## Ba1 F6 Mn1 Zn1 (P312), neutral interstitial Xe atom (Xe_i), 27-atom host supercell, chemical potentials taken from the elemental phases
SCAN results
remark: doubtful: it includes the strain energy of another functional's geometry
defect formation enthalpy ΔHf: 2.1 eV

## Ba2CuF6 (Cmce), neutral Cu vacancy, 36-atom cell, from the pure elements
SevenNet-l3i5 (machine-learned potential) results
defect formation enthalpy ΔHf: 2.4 eV

## Cs1 K1 Sb2 Zn2 (P-3m1)
PBEsol+D3 results
E_form: -0.4 eV per atom

## Li3 Mn2 O5 (P-1)
r²SCAN+U results
me*: 3.30 mₑ

## P1 S1 Sc1 Se3 (P-1), self-trapped hole
r²SCAN+rVV10 results
EST: 0.16 eV
energy level above the valence band maximum: 0.65 eV
lattice distortion energy: 0.49 eV

## Co1 Ni9 Sb2 (P4/mmm)
DFT (r2SCAN) results
N(EF): 0.94 per eV per atom

## C2 Ga2 Ti3 (0001) surface (R-3m)
DFT (r2SCAN) results
workfunction: 4.5 eV

## Bi1 Sc1 Zr1 (P4/nmm)
DFT (r2SCAN) results
SC gap: 0.078 meV
London penetration depth λL: 73 nm
ξ: 620 nm
phonon-enhanced Sommerfeld coefficient: 8.8 mJ/(K² mol of formula units)
total DOS at the Fermi level (both spins): 0.86 per eV per atom
intraband plasma frequency Ωp: 3.3 eV

## Cu7 Mg2 Y3 (R-3m)
DFT (r2SCAN) results
N(EF): 0.63 per eV per atom

## N6 Ti5 Zn1 (C2/m)
PBEsol+DMFT at 600 K, paramagnetic results
DMFT mass enhancement: 1.20
Sommerfeld constant per formula unit calculated within DMFT: 12.8 mJ/(mol K²)
maximum DMFT instantaneous local moment √⟨m_z²⟩: 1.41 Bohr magnetons
maximum persistent local moment μ_loc (one Cartesian component, paramagnetic DMFT): 0.10 Bohr magnetons
paramagnetic DMFT band gap: 0.0 eV

## Ca1 Hg1 O4 Pb1 (P2/m)
hybrid DFT (HSE06) results
theoretical lowest direct bandgap: 1.69 eV
theoretical E_gap with SO coupling: 1.38 eV
theoretical SOC-corrected minimum direct gap: 1.68 eV

## Al4PAs3 (Pmn21), Zn substituting for Al (site 3 of 4), 1 in 16
AM05 results
remark: doubtful: it includes the strain energy of another functional's geometry
substitution energy E_sub: 1.3 eV

## Ag3 S2 Se2 V1 (Cmm2)
r²SCAN with spin–orbit coupling results
remark: The undoped crystal's own electrons and holes change the coefficient by 10 μV/K or more up to 10¹⁸ per cm³ at 600 K and up to 10¹⁹ at 900 K, and the second set's often at heavier doping and lower temperature too. Those values hang on the gap, and on giving electrons and holes the same relaxation time. r2SCAN usually makes a gap too narrow. HSE06 gives these bands a gap of 1.57 eV
Seebeck coefficient along a at zero doping and T = 600 K: 562 uV/K
Seebeck coefficient along a at zero doping and T = 900 K: 412 uV/K
undoped b-axis Seebeck coefficient at 600 K: 574 uV/K
undoped b-axis Seebeck coefficient at 900 K: 424 uV/K
intrinsic Seebeck coefficient along the c axis at 600 K: 562 uV/K
intrinsic Seebeck coefficient along the c axis at 900 K: 416 uV/K

## Nb2Cr3Si (P63/mmc)
DFT (r2SCAN) results
mean atoms-in-molecules (AIM) basin volume for Nb: 14.5 Å³
mean atoms-in-molecules (AIM) basin volume for Cr: 12.3 Å³
mean atoms-in-molecules (AIM) basin volume for Si: 16.0 Å³

## AuSn (Fddd)
DFT (r2SCAN) results
N(EF): 0.46 per eV per atom

## sigma-Ni2P2O7, T/K = 300
r²SCAN+U results
median free path ℓ of the phonons that carry heat: 23 nm
median group velocity of heat-carrying phonons: 3.6 km/s
median relaxation time of heat-carrying phonons: 5.1 ps

## B5 Ir3 W2 (Amm2)
r²SCAN, intrinsic part, bands filled at 300 K results
r2SCAN SHC: 45 ħ/e S/cm
SHC for spin along the spin-current direction (r2SCAN): 62 ħ/e S/cm

## As1 Ba2 In1 Se5 (Cmc21)
r²SCAN+rVV10 results
crystal density: 5.49 g cm⁻³

## F4 Ir1 (Fdd2)
hybrid DFT (HSE06) results
theoretical electronic band gap: 1.8 eV

## Al1 Ge1 La2 Pt6 (C2/m)
DFT (r2SCAN) results
worst-axis resistivity scaling figure of merit ρ0 × λ: 37.9 ×10⁻¹⁶ Ω m²

## Li2 N4 Re1 Y1 (C2)
DFT (r2SCAN) results
me*: 1.50 mₑ

## Ba1 Eu1 Mg1 Sb2 (Cmc21)
hybrid DFT (HSE06) results
theoretical lowest direct bandgap: 0.57 eV

## Ba1 In11 Sn1 (C2/m)
DFT (r2SCAN) results
density of states at the Fermi level with spin-orbit coupling: 0.49 per eV per atom

## ordered Sc2Te0.5Se0.5 (P21/m)
DFT (r2SCAN) results
ωp: 2.22 eV
√⟨v_F²⟩: 2.55 ×10⁵ m/s
ρ0λ product: 28.3 ×10⁻¹⁶ Ω m²
minimum plasma frequency: 1.89 eV
ωp,max: 2.64 eV
resistivity × MFP along the best axis: 19.5 ×10⁻¹⁶ Ω m²

## B1 Cu1 Hg2 Se4 (I-4)
BSE on r²SCAN results
linear dichroism in B K-edge XAS: 2.70 Mb

## Co1 Ga1 O6 Te1 (P42nm)
r²SCAN+U shifted to the HSE06 gap results
ordinary index no at 589 nm (E ⊥ c): 2.15
real part of the refractive index for E ∥ c at 589 nm: 2.31

## NbRuSi (Pnma)
DFT (r2SCAN) results
first-neighbor distance r(Ru–Si): 2.39 angstrom
first-neighbor distance r(Nb–Si): 2.72 angstrom

## Zn7In (Fm-3m)
DFT (r2SCAN) results
interband part of Im ε(ω) at a photon energy of 0.5 eV: 36
interband part of Im ε(ω) at a photon energy of 0.75 eV: 10
interband part of Im ε(ω) at a photon energy of 1 eV: 4.8
interband part of Im ε(ω) at a photon energy of 1.25 eV: 2.9
interband part of Im ε(ω) at a photon energy of 1.5 eV: 2.0
interband part of Im ε(ω) at a photon energy of 2 eV: 2.4

## As1 P1 (P21/m)
r²SCAN+rVV10 results
450 nm reflectance: 36 %
550 nm reflectance: 34 %
633 nm reflectance: 34 %
650 nm reflectance: 34 %

## Ag1 Sc1 Se2 (P-421m)
r²SCAN shifted to the HSE06 gap results
theoretical absorption edge offset above Eg: 0.68 eV
lowest photon energy with direct absorption coefficient α_dir ≥ 10 μm⁻¹: 2.45 eV
direct contribution to the absorption coefficient at 589 nm: 1.7 per μm
photovoltaic efficiency limit of a 0.5 μm film from direct optical transitions: 14.6 %

## Cd3Sc2Ge3O12 (Ia-3d)
r²SCAN with spin–orbit coupling results
hole-band spin splitting: 0.00 meV
VB spin-splitting coefficient α: 0.00 eV Å
CB spin splitting: 0.00 meV
conduction band spin splitting parameter αc: 0.00 eV Å

## Mn1 O4 Sr2 (P21/c)
r²SCAN+U results
elastic constant C46: -9.1 GPa